With rev-vdW-DF2, we obtain for SnGeSb4Te8 in C2/m, no. 12 a unit cell volume (28 atoms) of 891.9 Å³.
Calculations on Pb2ZnSeTe2 in P3m1, no. 156 with DFT (LDA) yield a unit cell volume of 165.3 Å³ and a number of formula units Z of 1.
Calculations on Y3Cu2 in Cmmm with DFT (PBEsol) yield a unit cell volume of 231.5 Å³ and a number of formula units Z of 2.
Calculations on Tl4TiSnO6 in P21/m with r2SCAN+U yield a unit cell volume of 490.8 Å³ and a number of formula units Z of 2.
With r2SCAN+rVV10, we obtain for CsLaIn4I8 in P1, no. 1 a unit cell volume of 563.8 Å³ and a number of formula units Z of 1.
Calculations on MgAu2SnS4 in I-42m, no. 121 with WC yield a unit cell volume (Z = 2) of 376.7 Å³.
With r2SCAN+rVV10, we obtain for TlCuSe in P4/nmm a unit cell volume (6 atoms) of 134.3 Å³ and a volume per atom of 22.39 Å³.
Calculations on CsTlSnCl6 in F-43m, no. 216 with DFT (PBEsol) yield a unit cell volume (Z = 4) of 1030 Å³ and a volume per atom of 28.62 Å³.